First-principles data

Crystal & Space group & Case & Functional & Remark & Result \\
\hline
A15 trimolybdenum silicide & Pm-3n & - & PBEsol & - & magnetization M 0.00 μB/atom \\
monoclinic C$_{12}$H$_{16}$CaN$_{12}$O$_{16}$Rb$_{2}$ & C2/m & - & HSE06 & - & theoretical energy band gap 6.20 eV \\
orthorhombic BiGaOSc$_{4}$ & Cmcm & - & r2SCAN & - & Drude plasma energy ħΩ_p 2.14 eV; √⟨v_F²⟩ 2.45 ×10⁵ m/s; ρλ 27.9 ×10⁻¹⁶ Ω m²; minimum plasma energy ħω_p 1.97 eV; largest principal plasma frequency 2.32 eV; electrical resistivity times electron mean free path (ρ·λ) for transport along the best axis 23.9 ×10⁻¹⁶ Ω m² \\
orthorhombic Ge$_{6}$Hf$_{2}$Ta & C222 & neutral Hf monovacancy, periodic cell with 36 atoms & optPBE-vdW & - & electronic density of states near the Fermi level (within about 0.4 eV) 0.353 states/eV per atom \\
tetragonal Hf$_{2}$MnPt$_{9}$ & P4/mmm & - & r2SCAN & - & density of states at the Fermi level with spin-orbit coupling 0.51 per eV per atom; atomization energy per atom with SOC 6.05 eV/atom \\
orthorhombic Ge$_{2}$N$_{2}$O & Cmc2$_{1}$ & substitutional C on the N site & r2SCAN with HSE06 band edges & further charges may be stable & charge-state transition level (0/-) referenced to the VBM 2.53 eV; charge-state transition level (0/-) under the CBM 1.90 eV \\
ZrS$_{2}$(0001) [P-3m1] on PbS(111) [Fm-3m] & - & - & r2SCAN+rVV10 with HSE06 band edges & - & valence band discontinuity ΔE$_{v}$ (positive if higher in ZrS$_{2}$) -1.46 eV; conduction band discontinuity ΔE$_{c}$ (positive if higher in ZrS$_{2}$) -0.229 eV \\
triclinic Al$_{4}$P$_{3}$Sb$_{2}$Sc & P1 & - & PBEsol & - & polycrystalline longitudinal elastic wave velocity v$_{l}$ 5.299 km/s; isotropic aggregate V$_{S}$ 2.566 km/s; Debye temperature (elastic) 296.2 K \\
monoclinic Ho$_{2}$Rb$_{3}$S$_{6}$Y & C2/m & - & r2SCAN+rVV10 & - & formation energy -2.18 eV/atom \\
beta-sodium lithium sulfate & - & - & r2SCAN & - & main component V$_{zz}$ of the EFG tensor at Na 0.68 ×10²¹ V/m²; quadrupole asymmetry parameter for sodium 0.83; magnitude of e²qQ/h at the Na site 1.71 MHz; position of the highest-frequency peak in the sodium NQR spectrum 0.946 MHz; main component V$_{zz}$ of the EFG tensor at Li 0.117 ×10²¹ V/m²; quadrupole asymmetry parameter for lithium 0.91 \\
MgFeB4 & Cmmm & - & r2SCAN & - & g(E$_{F}$) 0.018 per eV per atom \\
Ca2Zr5N8 & C2/m & - & r2SCAN & - & magnetization M 0.00 μB/atom \\
LiMgAuSn & F-43m & - & r2SCAN & - & average Bader charge of Li 0.86 e; average Bader charge of Mg 1.57 e; average Bader charge of Au -1.93 e; average Bader charge of Sn -0.51 e \\
Ca2Hf7O16 & R-3 & Ca and Hf on each other's sites, charge: 0 & r2SCAN & - & energy required to interchange two atoms on nearby lattice sites 1.73 eV \\
Pt(111) [Fm-3m]/AgInSe$_{2}$(101) [I-42d] interface & - & - & r2SCAN+rVV10 with HSE06 band edges & this method failed a lab check: a barrier's change between two metals on one substrate & n-type barrier height 0.103 eV; p-type barrier height 0.780 eV \\
triclinic Fe$_{2}$I$_{8}$KPd & P-1 & Mössbauer hyperfine parameters of 57Fe & r2SCAN+rVV10 & - & isomer shift at Fe nuclei relative to bcc Fe 0.59 mm/s; Fe Mössbauer ΔE$_{Q}$ 1.66 mm/s; main component V$_{zz}$ of the EFG tensor at Fe 9.82 ×10²¹ V/m²; quadrupole asymmetry parameter for iron 0.29; spin magnetic moment within the sphere around the iron atom 3.55 μ_B \\